DFT results

DFT (r2SCAN) run on KGd₂H₂Se₂ (0001) surface [P6₃/mmc] finished: surface energy = 0.54 J/m²
r²SCAN+rVV10 run on ordered Hg₀.₂₅Cd₀.₇₅Te₂ (2-1-13) surface [R-3] (remark: perhaps lowered by a distortion) finished: surface energy = 0.38 J/m²
DFT (r2SCAN) run on Cs₂NpBr₆ (111) surface [Fm-3m], 19.0 Å film (remark: doubtful: it includes the strain energy of another functional's geometry) finished: surface energy = -0.19 J/m²
DFT (r2SCAN) run on YPd₅P (001) surface [P4/mmm] finished: surface energy = 1.27 J/m²
DFT (PBEsol) run on Rb₄Bi₃SbF₁₆ (010) surface [P1] finished: surface energy = 0.29 J/m²
DFT (r2SCAN) run on SrScHfPt₂ (100) surface [I-4m2], 4.5 Å film finished: surface energy = 1.25 J/m²
DFT (r2SCAN) run on LaPr3 [I4/mmm], (112) surface finished: surface energy = 0.80 J/m²
DFT (r2SCAN) run on TbPtIn (20-21) surface [P-62m] finished: surface energy = 1.22 J/m²
r²SCAN+rVV10 run on Tl₅Hg₂Te₅ (30-2) surface [C2/m] (remark: perhaps lowered by a distortion) finished: surface energy = 0.37 J/m²
DFT (r2SCAN) run on V₅Co (031) surface [Cmmm] finished: surface energy = 2.80 J/m²
r²SCAN+rVV10 run on diarsenic triselenide (As₂Se₃) [C2/m], (201) face finished: surface energy = 0.22 J/m²
DFT (r2SCAN) run on LaNiAg [Cmcm], (010) surface, no spin finished: surface energy = 0.97 J/m²